Sr3Cu2Al2 (Pbcm)
functional: DFT (r2SCAN)
volume per atom: 26.3 A^3/atom

Ni₆SiAs (P4/mmm), on the lattice of Ni6SiSb
functional: hybrid DFT (HSE06)
calculated band-gap energy: 0.00 eV

ordered Mg₀.₇₅Cd₀.₂₅Te (P-4m2), Mg vacancy defect (VMg), site 2f at 0.5 0.5 0.25
functional: r2SCAN+rVV10 with HSE06 band edges
E_ZPL (electron capture, initial charge -1): 1.43 eV
lattice relaxation energy for electron capture by the -1 charge state: 0.46 eV
average phonon energy for electron capture in charge state -1: 16 meV
HR factor S, lower limit (e⁻ capture, charge state -1): 28.3
classical barrier for nonradiative electron capture in the -1 charge state: 0.51 eV
emission peak energy for radiative electron capture in charge state -1: 0.97 eV

HfTiNi4Al2 (P4/mmm)
functional: DFT (r2SCAN)
number of electrons in occupied 3p states per Al atom: 2.6
mean energy of the filled aluminum 3p states measured from the Fermi level: -3.53 eV

VPd₂/c-BN (001) stack
functional: r2SCAN with HSE06 band edges
remark: this method failed its lab check
n-type barrier height: 3.24 eV
p-type barrier height: 2.54 eV

W-Ni-Rh compound WNi₆Rh (I4/mmm)
functional: DFT (r2SCAN)
μ_W: -0.06 μ_B
μ_Rh: 0.08 μ_B

ZnMoO₄·H₂O (C2/c)
functional: DFT (r2SCAN)
volume per atom: 12.0 A^3/atom

ordered Hg₀.₇₅Zn₀.₂₅S (P-43m), electrons
functional: HSE06+SOC
thermopower at 300 K for a doping level of 1e+18 cm⁻³: -208 μV K⁻¹
thermopower at 300 K for a doping level of 1e+19 cm⁻³: -70 μV K⁻¹

Ca2CdSeO6 (R-3)
functional: DFT (PBEsol)
remark: doubtful
reciprocal of the direction-averaged inverse hole effective mass: 2.485 m0

ordered AlAs₀.₅P₀.₅ (P-4m2), As vacancy defect (VAs)
functional: r2SCAN with HSE06 band edges
remark: further charges may be stable
zero-phonon transition energy for hole capture by the q = 0 defect: 1.31 eV
Franck–Condon relaxation energy on hole trapping by the 0 charge state: 0.53 eV
average phonon energy ⟨ħω⟩ for hole trapping at a defect of charge 0: 27 meV
lower-bound Huang-Rhys factor for capture of a hole by the defect with charge 0: 19.4
classical energy barrier for hole capture by multiphonon emission at charge 0: 0.29 eV
PL band maximum ħω_max for radiative capture of a VBM hole in charge state 0: 0.79 eV

CsCrTe2 (R3m), at 1.5 GPa
functional: MACE-MPA-0 (machine-learned potential)
volume per atom: 32.2 A^3/atom

rubidium iron hydride (RbFeH₄) (C2/m)
functional: r2SCAN shifted to the HSE06 gap
static refractive index n(0): 2.62
high-frequency dielectric constant: 6.85
birefringence in the long-wavelength limit: 1.755
birefringence at 589 nm: 0.820
E_onset (direct absorption, α = 1/μm): 0.93 eV

Sc₂GeS₄ (Pnma)
functional: DFT (r2SCAN)
high-frequency edge of the phonon DOS: 387 cm⁻¹
highest LO phonon frequency at Γ: 387 cm⁻¹
average phonon frequency: 206 cm⁻¹
Debye temperature from the first moment of the phonon density of states: 395 K
max. phononic bandgap width: 0 cm⁻¹
ZPE: 38.3 meV per atom

AgInSeS (I212121)
functional: HSE06+SOC
intrinsic S at 900 K: -519 μV K⁻¹

GaLaO₂S (P4mm)
functional: hybrid DFT (HSE06)
calculated Eg^dir: 2.54 eV
calculated fundamental gap including spin–orbit effects: 2.48 eV

tungsten diselenide (0001) covered by zinc aluminate (111)
functional: r2SCAN+rVV10 with HSE06 band edges
ΔEv (ZnAl₂O₄ relative to WSe₂): -0.333 eV
ΔEc (ZnAl₂O₄ relative to WSe₂): 4.29 eV

La-Co-Cu compound La₂CoCu₂ (Cmcm), (010)-oriented surface, no spin
functional: DFT (PBEsol)
γ_surf: 0.72 J m-2

ordered Sc₀.₅Al₉.₅N₉ (P3m1)
functional: r2SCAN, for the best-conducting or the mean polarisation
threshold energy for interband transitions to give ε″ = 1 (most conductive or averaged polarisation): 0.32 eV
energy ħω_pl of the lowest plasma resonance (highest-conductivity or mean polarisation): 1.36 eV

inverse Heusler CoMn₂Si
functional: DFT (r2SCAN)
remark: doubtful
Debye temperature from elastic wave velocities: 589.3 K

vanadium nickel hydride (V₂NiH₆) (P2₁/m)
functional: DFT (r2SCAN)
volume per atom: 6.6 A^3/atom

lanthanum gold aluminum silicide (LaAu₂AlSi) (P4/nmm)
functional: DFT (r2SCAN)
number of electrons in occupied 5d states per La atom: 2.3
mean energy of the filled lanthanum 5d states measured from the Fermi level: -2.58 eV
number of electrons in occupied 4f states per La atom: 0.2
mean energy of the filled lanthanum 4f states measured from the Fermi level: -2.08 eV
number of electrons in occupied 5d states per Au atom: 9.5
mean energy of the filled gold 5d states measured from the Fermi level: -5.52 eV

Mg3In4Ga (C2/m)
functional: DFT (r2SCAN)
E_f: -0.05 eV per atom

titanium triselenide (Cmcm), on the lattice of TiS3
functional: HSE06+D3(BJ)
calculated band-gap energy: 0.00 eV

francium americium chloride (Fr₂AmCl₈) (C2/m)
functional: r2SCAN+rVV10 shifted to the HSE06 gap
calculated absorption edge offset above Eg: 0.04 eV
E_onset (direct absorption, α = 10/μm): 3.32 eV
α_dir(589 nm): 0.00 per μm
theoretical maximum power conversion efficiency of a 0.5 μm thick solar cell from direct absorption: 16.1 %

Y-Mg-Rh-Ga compound Y₂MgRh₄Ga₃ (P-4m2)
functional: DFT (r2SCAN)
number of electrons in occupied 4p states per Ga atom: 2.3
mean energy of the filled gallium 4p states measured from the Fermi level: -3.05 eV

CuLa₃GeSe₇ (P6₃), La antisite on the Cu site (LaCu), in the growth that favours it most
functional: r2SCAN+rVV10 with HSE06 band edges
remark: further charges may be stable
charge-state +2 formation energy (EF at the VB maximum): 0.24 eV
charge-state 0 formation energy (EF at the VB maximum): 4.00 eV

zinc gallium fluoride (ZnGaF₅) (Immm)
functional: DFT (r2SCAN)
electron DOS effective mass: 0.46 m0
Nc at 300 K: 7.8e+18 cm⁻³
valence-band hole effective mass: 2.1 m0
effective hole mass for density of states calculations: 3.6 m0
valence band effective density of states Nv at 300 K: 1.7e+20 cm⁻³
energy separation between the two highest valence bands: 0.53 eV

PdTa₂Se₂S₄ (C2/m), holes
functional: HSE06+SOC
thermopower at 300 K for a doping level of 1e+18 cm⁻³: -21 μV K⁻¹
thermopower at 300 K for a doping level of 1e+19 cm⁻³: -20 μV K⁻¹
thermopower at 300 K for a doping level of 1e+20 cm⁻³: -9 μV K⁻¹

hafnium niobium nitride (Hf₆NbN₇) (R-3)
functional: phonons alone in r2SCAN, at 300 K
r2SCAN electron mean free path at 300 K: 2.7 nm

PrBS₃ (Pna2₁), at 300 K
functional: DFT (r2SCAN)
upper cut-off frequency enclosing 50% of the integrated spectral thermal conductivity κ(ω): 41 cm⁻¹
upper cut-off frequency enclosing 90% of the integrated spectral thermal conductivity κ(ω): 99 cm⁻¹

Ba₃Si₄P₆ (P2₁/m), substitutional C impurity at the P site (CP), site 4f at 0.29 0.0 0.18
functional: r2SCAN with HSE06 band edges
(+1/-1) CTL above the VBM: 0.54 eV
(+1/-1) CTL below the CBM: 0.55 eV

francium iron bromide (FrFeBr₄) (P2₁/c)
functional: r2SCAN+U+rVV10
calculated Eg^dir: 2.26 eV
calculated fundamental gap including spin–orbit effects: 2.19 eV